According to GFN1-xTB (tight binding), cubic AlP has a conventional cell volume (Z = 4) of 172.0 Å³.

At the r²SCAN level, ZnCdO<sub>2</sub> (P3m1) shows a conventional cell volume of 56.22 Å³, a number of atoms in the cell of 4 and a volume per atom of 14.05 Å³.